DFT results

crystal & space group & theory & remark & result \\
\hline
monoclinic AlAuSSe & No. 9 & PBEsol & - & volume of the unit cell 351.9 Å³; number of formula units Z 4 \\
rhombohedral Sn$_2$ZnMgO$_6$ & No. 146 & r2SCAN+rVV10 & - & unit cell volume (hexagonal axes, 30 atoms) 337.4 Å³; volume per atom 11.25 Å³ \\
trigonal LaBaNaI$_6$ & No. 143 & MACE-MPA-0 (machine-learned potential) & - & unit cell volume (Z = 1) 351.3 Å³; volume per atom 39.03 Å³ \\
trigonal Ga$_3$In$_2$AlSb$_6$ & No. 157 & PBE+D4 & - & cell volume V 372.9 Å³; number of formula units Z 1 \\
tetragonal Ga$_4$Zn & No. 125 & PBEsol & - & unit cell volume (10 atoms) 176.2 Å³ \\
tetragonal NiIrScGe$_2$ & No. 119 & PBEsol & - & volume of the unit cell (Z = 2) 156.1 Å³ \\
Sc2Co2N3Cl3 & P-6m2 & SevenNet-l3i5 (machine-learned potential) & not the ground state & unit cell volume (10 atoms) 157.6 Å³ \\
trigonal CSi$_5$ & No. 156 & revTPSS & - & unit cell volume (6 atoms) 99.58 Å³ \\
rhombohedral W$_3$Ti$_2$ & No. 166 & r2SCAN+SOC & - & unit cell volume (hexagonal axes) 239.1 Å³; number of atoms in the cell 15 \\
tetragonal In$_4$AuAg & No. 97 & PBEsol & - & volume of the unit cell 260.2 Å³; number of atoms in the cell 12 \\
TiVMo2N2 & Amm2 & HISS & - & cell volume 137.2 Å³; number of formula units Z 2 \\
In2Ga2N3As & Pm & PET-MAD-S 1.6 (machine-learned potential) & - & conventional cell volume (8 atoms) 143.0 Å³ \\
LiDyS2 & R-3m & vdW-DF3-opt2 & - & volume of the conventional unit cell (hexagonal axes, Z = 6) 479.3 Å³ \\
trigonal TlSiP & No. 164 & optB86b-vdW & - & conventional cell volume (12 atoms) 280.9 Å³ \\
triclinic WBi$_2$Te$_5$ & No. 2 & r2SCAN+rVV10 & - & volume of the unit cell 1033 Å³; number of formula units Z 4 \\
orthorhombic Ag$_2$GeSiS$_4$ & No. 42 & LDA & - & unit-cell volume (32 atoms) 645.4 Å³ \\